Within HSE06 hybrid DFT, Zn$_2$C (space group P6$_3$/mmc, #194) is found to have a mean atomic volume of 14.9 Å³/atom.

The (111) surface of YbPdBi (space group F-43m) (ending in Bi over Pd) was studied in r2SCAN+rVV10, where its work function equals 4.78 eV.

the NaHoCl$_4$(11$\bar{1}$) surface (space group P2/c, #13) was studied in r2SCAN+rVV10, where its E$_{surf}$ equals 0.30 J m-2.

A N antisite on the Mo site (NMo) in Mg$_3$MoN$_4$ (space group Pmn2$_1$, #31) (chemical potential limit: equilibrium with host decomposition phases) was studied in r2SCAN with HSE06 band edges, where its formation energy E$_f$ of the defect with charge +3 for a Fermi level at the top of the valence band equals 3.72 eV, its formation energy E$_f$ of the defect with charge +2 for a Fermi level at the top of the valence band equals 4.81 eV, its formation energy E$_f$ of the defect with charge 0 for a Fermi level at the top of the valence band equals 7.92 eV and its formation energy E$_f$ of the defect with charge -1 for a Fermi level at the top of the valence band equals 10.46 eV.

MoNi$_2$Pt$_2$ (space group C2/m, #12) was studied in r2SCAN meta-GGA, where its 4d-projected local density of states at the Fermi level per eV per molybdenum atom equals 0.87, its 3d-projected local density of states at the Fermi level per eV per nickel atom equals 0.78 and its 5d-projected local density of states at the Fermi level per eV per platinum atom equals 0.53.

La$_2$MnGaO$_6$ (space group P2$_1$/c, #14) was studied in r2SCAN+U, where its 11 component of the elastic stiffness tensor in Voigt notation equals 291 GPa, its 12 component of the elastic stiffness tensor in Voigt notation equals 109 GPa, its 13 component of the elastic stiffness tensor in Voigt notation equals 129 GPa, its 22 component of the elastic stiffness tensor in Voigt notation equals 258 GPa, its 23 component of the elastic stiffness tensor in Voigt notation equals 101 GPa and its 33 component of the elastic stiffness tensor in Voigt notation equals 237 GPa.

LaTa7O19 (space group P-6c2) was studied in r2SCAN meta-GGA, where its effective mass of conduction electrons within the a–b plane equals 4.3 mₑ and its electron effective mass along c equals 1.1 mₑ.

Ca(NH$_3$BH$_3$)$_2$(BH$_4$)$_2$ (space group Aea2, #41) was studied in r2SCAN+rVV10, where its m*$_{DOS}$,h equals 3.3 mₑ, its valence-band effective DOS at 300 K equals 1.5e+20 cm⁻³ and its energy offset between the first and second valence bands equals 0.00 eV.

Within r2SCAN with HSE06's shift, amorphous Si64Zr23B13 oxide (remark: a learned potential made the glass) is found to have a computed E$_{Tauc}$ of 5.922 eV and a n (λ = 633 nm) of 1.635.

Within GGA-PBEsol, Sc$_4$RhCo$_2$Zn (space group R$\bar{3}$m, #166) is found to have a N(E) within ~0.2 eV of E$_F$ of 0.550 states/eV per atom.

Within HSE06 hybrid DFT, C$_7$H$_5$Cl$_2$O$_2$Re (space group P2$_1$/m, #11) is found to have a computed band gap of 2.85 eV.

In$_2$GaP$_2$Sb (space group I$\bar{4}$m2, #119) was studied in GGA-PBEsol, where its lowest zone-center optical phonon frequency (negative if imaginary) equals 39.87 cm-1, its average lattice thermal conductivity at 300 K equals 9.846 W/m-K, its in-plane (⊥ c) lattice thermal conductivity at 300 K equals 11.66 W/m-K and its κ$_l$,avg (300 K, no isotope scattering) equals 9.934 W/m-K.